Within DFT-PBEsol, Pb2Mg3SnS6 (space group P3m1) is found to have a calculated band gap of 0.00 eV.
Within DFT-HSE06, SrPdZnSb2 (space group P4/nmm) is found to have a calculated band gap of 0.00 eV.